Simulation summary

Zn₅Mg₂STe₆ (Cm) by hybrid DFT (HSE06) => mean distance d_avg of the 4 nearest atoms from the Zn site 2.626 angstrom